Simulation summary

We ran SG4 on ordered SrZn0.5Cd1.5SnSi (C2) and found that its volume of the conventional unit cell is 475.7 Å³ and its number of atoms in the cell is 20.

We ran r2SCAN meta-GGA on Ac1 K3 O8 P2 (P21/m) and found that its volume of the conventional unit cell (Z = 2) is 422.0 Å³.

When As1 In3 P1 Sb1 (Cm) is calculated with r2SCAN meta-GGA, the volume of the conventional unit cell is 710.4 Å³ and the number of formula units Z is 4.

We ran DFT (PBE) on Ag3 Ba4 (I-43d) and found that its volume of the conventional unit cell (28 atoms) is 1125 Å³.

We ran r2SCAN meta-GGA on TiWMn2Fe2Si2 (I-42d) and found that its volume of the conventional unit cell (32 atoms) is 371.2 Å³.

We ran DFT (PBE) on Nb1 O8 Sc1 Si2 (I-4m2) and found that its volume of the conventional unit cell is 254.6 Å³, its number of formula units Z is 2 and its volume per atom is 10.61 Å³.

We ran HSE06 hybrid DFT on KBr3 (potassium tribromide) (R-3m) and found that its volume of the conventional unit cell (hexagonal axes, Z = 3) is 577.7 Å³.

When Fe2Ni (Cmcm) is calculated with PET-OMat-S (machine-learned potential), the volume of the conventional unit cell is 137.4 Å³ and the number of atoms in the cell is 12.

We ran rSCAN on quartz (silicon dioxide) (P3221) and found that its volume of the conventional unit cell (9 atoms) is 113.3 Å³.

We ran SevenNet-l3i5+D3(BJ) (machine-learned potential) on N2 Se1 Ti2 (Cmc21) and found that its volume of the conventional unit cell (20 atoms) is 339.7 Å³.

When TiTa2NbO8 (Cmmm) is calculated with DFT (PBE), the volume of the conventional unit cell is 282.3 Å³, the number of atoms in the cell is 24 and the volume per atom is 11.76 Å³.

We ran r2SCAN meta-GGA on Al7PAs2Sb4 (R3m) and found that its volume of the conventional unit cell (hexagonal axes, Z = 3) is 1101 Å³.

When Ca1 Cd1 Cu2 O8 Sn4 (I4mm) is calculated with r2SCAN+D3(BJ), the volume of the conventional unit cell (Z = 2) is 464.2 Å³ and the volume per atom is 14.51 Å³.

When B2 Ir5 Sc1 Sn1 V1 (Pmc21) is calculated with r2SCAN meta-GGA, the volume of the conventional unit cell (Z = 2) is 275.8 Å³.

When Pd2 Ta1 (Immm) is calculated with DFT-LDA, the volume of the conventional unit cell is 89.52 Å³, the number of atoms in the cell is 6 and the volume per atom is 14.92 Å³.

We ran PET-MAD-S 1.6 (machine-learned potential) on Bi1 Hf1 Pd1 (I4mm) and found that its volume of the conventional unit cell is 131.9 Å³ and its number of atoms in the cell is 6.

When Ba1 O6 Pd1 Sc2 (P63/mcm) is calculated with r2SCAN meta-GGA, the volume of the conventional unit cell is 318.4 Å³ and the number of atoms in the cell is 20.

When B2 N1 P1 (P-6m2) is calculated with PBE+D3(BJ), the volume of the conventional unit cell is 48.08 Å³ and the number of formula units Z is 1.

When zircon-type holmium orthovanadate is calculated with r2SCAN, at 300 K with vibrations, the volume of the conventional unit cell (Z = 4) is 316.3 Å³.

We ran DFT (PBE) on Al1 As2 Ga2 Sb1 (Cm) and found that its volume of the conventional unit cell (12 atoms) is 309.0 Å³.

When Ga4Se3S (P3m1) is calculated with PET-OMAD-S+D3(BJ) (machine-learned potential), the volume of the conventional unit cell is 177.9 Å³, the number of atoms in the cell is 8 and the volume per atom is 22.24 Å³.

When ordered K2.5Li0.5Sb (R-3m) is calculated with WC, the volume of the conventional unit cell (hexagonal axes, 24 atoms) is 894.2 Å³.

We ran DFT (PBEsol) on C3 V4 (C2/m) and found that its volume of the conventional unit cell is 136.1 Å³ and its number of atoms in the cell is 14.

When ordered Ba0.5Sr0.5HfO3 (P4/mmm) is calculated with DFT (PBEsol), the volume of the conventional unit cell is 142.0 Å³ and the number of atoms in the cell is 10.